Simulation summary

With DFT (PBEsol), we obtain for CdPb4S2Te3 [Imm2] a cell volume V (Z = 2) of 579.1 Å³.
With HSE06 hybrid DFT, we obtain for AlBr6NaRb2 [Fm-3m] a unit-cell volume of 1282 Å³, a number of formula units Z of 4 and a volume per atom of 32.04 Å³.
Calculations on Au2LaTiZn [I-4m2] with HSE06 hybrid DFT yield a cell volume of 212.7 Å³ and a number of atoms in the cell of 10.
With MACE-MPA-0 (machine-learned potential), we obtain for ZrSiO4 [Ima2] a volume of the unit cell (24 atoms) of 626.0 Å³ and a volume per atom of 26.08 Å³.
Calculations on IrNb6Sn [Pm-3] with HSE06 hybrid DFT yield a unit cell volume of 140.5 Å³ and a number of atoms in the cell of 8.
Calculations on Sc2SeZn [Cmcm] with r2SCAN meta-GGA yield a conventional cell volume (Z = 4) of 317.6 Å³.
With r2SCAN+rVV10, we obtain for Br2ClCsSr [Cmcm] a conventional cell volume (20 atoms) of 734.0 Å³ and a volume per atom of 36.70 Å³.
With r2SCAN0, we obtain for Dy3GaO6 [Cmc2_1] a unit cell volume of 521.2 Å³, a number of formula units Z of 4 and a volume per atom of 13.03 Å³.
Calculations on PPdSr [I4_1md] with MACE-MPA-0 (machine-learned potential) yield a cell volume V (Z = 4) of 265.1 Å³ and a volume per atom of 22.10 Å³.
With r2SCAN+rVV10, we obtain for ZrSiSe [P4/nmm] a unit-cell volume of 110.9 Å³ and a number of atoms in the cell of 6.
Calculations on HfZrO4 [P21] with DFT (PBEsol) yield a cell volume (12 atoms) of 133.4 Å³ and a volume per atom of 11.12 Å³.
Calculations on Ni9InGe2 [P4/mmm] with r2SCAN meta-GGA yield a unit cell volume of 138.7 Å³ and a number of atoms in the cell of 12.
Calculations on rock-salt CsF [Fm-3m] with MACE-MPA-0+D3(BJ) (machine-learned potential) yield a unit cell volume (Z = 4) of 218.9 Å³ and a volume per atom of 27.37 Å³.
Calculations on HfSnO4 [P4/mmm] with PET-OMat-S (machine-learned potential) yield a cell volume V (Z = 1) of 66.83 Å³.
Calculations on Be5Pt [P6_3mc] with r2SCAN meta-GGA yield a volume of the conventional unit cell (Z = 2) of 106.0 Å³ and a volume per atom of 8.830 Å³.
With r2SCAN+rVV10, we obtain for Ag32OsSe32Sn7 [Cm] a conventional cell volume of 3465 Å³ and a number of formula units Z of 2.